DFT (PBEsol) gives Na$_2$CuSbS$_4$ in Pmm2, #25 (remark: doubtful: it relaxed to a cell whose proportions differ from the given one's by over 8%) a cell volume V (Z = 1) of 197.9 Å³.
r2SCAN meta-GGA gives MgP$_2$ (magnesium phosphide) in Pna2$_1$, #33 a cell volume V (12 atoms) of 276.4 Å³.
MACE-MPA-0 (machine-learned potential) predicts that intermetallic Ba$_2$SrCu$_6$Ga$_3$ in C2/m, #12 has a cell volume V of 545.2 Å³, a number of atoms in the cell of 24 and a volume per atom of 22.72 Å³.
PET-OMat-S (machine-learned potential) gives LaInNi2O6 in R3 a cell volume V (hexagonal axes, 30 atoms) of 345.4 Å³.
r2SCAN meta-GGA gives Rb$_2$Li$_4$Ac$_2$BiSb$_3$ in Cm, #8 a cell volume V of 783.4 Å³ and a number of atoms in the cell of 24.
DFT (PBE) gives SiGe$_2$P$_4$ in P2$_1$/m, #11 a cell volume V (Z = 2) of 328.3 Å³.
DFT (PBEsol) predicts that CoGeN2 in P63/mmc has a cell volume V (8 atoms) of 80.37 Å³ and a volume per atom of 10.05 Å³.
DFT (PBEsol) gives LaCe$_2$Fe$_3$Ge$_9$ (lanthanum cerium iron germanide) in Fmm2, #42 a cell volume V (60 atoms) of 1072 Å³.
PBEsol+D3 gives Ga$_3$AlAs$_4$ (gallium aluminum arsenide) in P-4m2, #115 a cell volume V of 182.6 Å³ and a number of formula units Z of 1.
AM05 gives Ca8Zn3Ag in P422 a cell volume V of 356.7 Å³ and a number of formula units Z of 1.
r2SCAN meta-GGA gives PmPdAs (promethium palladium arsenide) in P6$_3$/mmc, #194 a cell volume V (6 atoms) of 126.4 Å³.
PBE+D3(BJ) predicts that InB6Sb7 in Fmm2 has a cell volume V (56 atoms) of 1264 Å³.
r2SCAN meta-GGA predicts that SnGe$_3$ (tin germanide) in P-3m1, #164 has a cell volume V of 206.5 Å³, a number of atoms in the cell of 8 and a volume per atom of 25.81 Å³.
r2SCAN meta-GGA gives Y4InN3 in Cmcm a cell volume V of 561.6 Å³ and a number of atoms in the cell of 32.
r2SCAN meta-GGA predicts that intermetallic Mg$_3$Ga$_2$Al$_2$ in Immm, #71 has a cell volume V (Z = 2) of 260.5 Å³.
DFT (PBEsol) gives HfTi2N2O in I4mm a cell volume V (12 atoms) of 122.3 Å³.
DFT (PBEsol) predicts that Mg3Cd3Zn6Se4S8 in Cm has a cell volume V (48 atoms) of 1078 Å³.
DFT (PBEsol) predicts that CuAu$_2$Te$_4$ (copper gold telluride) in C2/m, #12 has a cell volume V of 329.5 Å³ and a number of formula units Z of 2.
r2SCAN meta-GGA predicts that Cu(OH)F in Pna21 has a cell volume V of 141.8 Å³ and a number of atoms in the cell of 16.
DFT (PBEsol) predicts that V2NiAl2B2 in Cmmm has a cell volume V (14 atoms) of 147.6 Å³.
r2SCAN+U gives rhombohedral Ag1 F3 Mn1 in R3̄c a cell volume V (hexagonal axes) of 406.5 Å³ and a number of atoms in the cell of 30.
r2SCAN meta-GGA gives CsTl$_2$NbF$_8$ (cesium thallium niobium fluoride) in P2/m, #10 a cell volume V of 270.6 Å³, a number of atoms in the cell of 12 and a volume per atom of 22.55 Å³.
r2SCAN meta-GGA gives intermetallic La$_3$Ir in Pnma, #62 a cell volume V (Z = 4) of 509.1 Å³.
r2SCAN meta-GGA gives Ca$_5$Ge$_3$ (calcium germanide) in I4/mcm, #140 a cell volume V of 876.2 Å³ and a number of formula units Z of 4.